{"compound": "rhombohedral barium titanate", "system": "(21-31) surface plane", "method": "r²SCAN", "surface energy per unit area [J/m^2]": 1.2}
{"compound": "BaPtZnIn", "space_group": "#160", "method": "r2SCAN+SOC", "mean density of states in a window of roughly ±0.2 eV centred on E_F [states/eV per atom]": 0.428, "average band velocity magnitude at E_F [10⁵ m/s]": 5.105}
{"compound": "Cu3Ag2Au3", "space_group": "#71", "method": "r²SCAN", "mean atomic volume [Å3/atom]": 15}
{"compound": "Li2Pd4HgPb", "space_group": "#166", "method": "r²SCAN", "formation energy [eV atom⁻¹]": -0.4}
{"compound": "Co2AlSi", "space_group": "#123", "system": "(110) surface plane, slab thickness = 15.2 Å", "method": "r²SCAN", "surface energy per unit area [J/m^2]": 2.1}
{"compound": "Bi2Te3", "space_group": "R3m", "method": "r2SCAN+rVV10", "root-mean-square displacement of Bi along one axis at 298 K [Å]": 0.123, "root-mean-square displacement of Te along one axis at 298 K [Å]": 0.113}
{"compound": "MgMnAsO6", "space_group": "#163", "method": "r2SCAN+U", "Mg phonon band center [cm^-1]": 267, "Mn phonon band center [cm^-1]": 321, "As phonon band center [cm^-1]": 245, "O phonon band center [cm^-1]": 475}
{"compound": "Sr2Ga3Si", "space_group": "#69", "method": "r²SCAN", "average Bader volume of Sr [Å^3]": 20.4, "average Bader volume of Ga [Å^3]": 26.3, "average Bader volume of Si [Å^3]": 29.0}
{"compound": "Sn2VBr6", "space_group": "#14", "method": "r2SCAN+U+rVV10", "volume magnetization μ_0M [T]": 0.13}
{"compound": "RbKMg2H6", "space_group": "#123", "system": "neutral potassium vacancy defect, 40-site supercell", "method": "r²SCAN", "calculated maximum gap around the Fermi energy [eV]": 3.073, "calculated occupied-unoccupied gap [eV]": 0.000}
{"compound": "YPd5S", "space_group": "#123", "method": "HSEsol", "mean density of states in a window of roughly ±0.2 eV centred on E_F [states/eV per atom]": 0.337}
{"compound": "Cd2HgZnTe4", "space_group": "#156", "method": "GLLB-SC", "directionally averaged hole effective mass (harmonic mean) [mₑ]": 0.123}
{"compound": "Ge2NbO6", "space_group": "#14", "method": "r²SCAN", "ρ [g/cm^3]": 5.68, "decomposition energy (negative if stable) [meV per atom]": 48, "cohesion energy [eV atom⁻¹]": 5.61}
{"compound": "stannite Cu2ZnSiS4", "space_group": "I-42m", "method": "r²SCAN", "centre wavenumber of the strongest Raman band [cm^-1]": 282, "area percentage of the strongest Raman peak": 40, "scattering efficiency of the strongest Raman-active phonon [×10⁻⁹ per cm per sr]": 1700, "total Raman scattering efficiency [×10⁻⁹ per cm per sr]": 4300, "mean optical dielectric constant": 6.76}
{"compound": "NbMoN2", "space_group": "#26", "method": "LDA", "remark": "doubtful: it includes the strain energy of another functional's geometry", "formation energy [eV atom⁻¹]": -1.4}
{"compound": "Eu2PdPtGe6", "space_group": "Amm2", "method": "MACE-MPA-0 (machine-learned potential)", "Hill-averaged shear modulus G_H [GPa]": 32.77, "Young's modulus E in the Hill approximation [GPa]": 85.69, "ν_VRH": 0.307, "polycrystalline P-wave velocity [km s⁻¹]": 3.762, "shear sound speed (polycrystalline) [km s⁻¹]": 1.984, "θ_D from elastic constants [K]": 240.2}
{"compound": "K2CdBrCl3", "space_group": "#8", "method": "GGA-PBEsol", "formation energy [eV atom⁻¹]": -1.6}
{"compound": "barium metatantalate", "space_group": "#55", "system": "conduction electrons", "method": "r2SCAN+SOC", "largest ratio of power factor to scattering time at room temperature with a thermopower of at least 100 μV/K in magnitude [×10¹⁰ W/(m K² s)]": 9.0}
{"compound": "Al2Hf5N3", "space_group": "R-3m", "method": "r²SCAN", "shear modulus G [GPa]": 131, "elastic modulus [GPa]": 316, "transverse contraction ratio": 0.21, "ρ [g/cm^3]": 11.1, "bulk modulus under hydrostatic loading [GPa]": 181, "universal anisotropy index (5G_V/G_R + K_V/K_R − 6)": 0.07}
{"compound": "BaPtAuBi2", "space_group": "#11", "method": "r2SCAN+rVV10", "mean interband ε″ (800–2500 nm)": 32}
{"compound": "Sc6Mg5Al", "space_group": "#65", "method": "r²SCAN", "Sc 3d projected DOS at the Fermi level (states/eV per Sc atom)": 1.57, "Al 3p projected DOS at the Fermi level (states/eV per Al atom)": 0.23}
{"compound": "C4H6S4", "space_group": "#14", "method": "r2SCAN+rVV10", "B_0 [GPa]": 13}
{"compound": "MgY4Zn2Al", "space_group": "#166", "method": "r²SCAN", "formation energy [eV atom⁻¹]": -0.3}
{"compound": "TaNiCuAl", "space_group": "#216", "method": "r²SCAN", "ε″ (interband, 3 eV)": 13, "ε″ (interband, 5 eV)": 11}